Calculated properties

HSE06+D3 predicts that Cd₄IBr₇ (space group Pm, #6) has an average distance d_avg from Br to the 3 nearest atoms of 2.800 Å and an average distance d_avg from I to the 3 nearest atoms of 2.947 Å.